[r2SCAN+rVV10] cubic HfO₂(111) with a CsCl-type NdCd(111) overlayer (remark: this method failed a lab check: work of separation): work of separation = 1.03 J m⁻²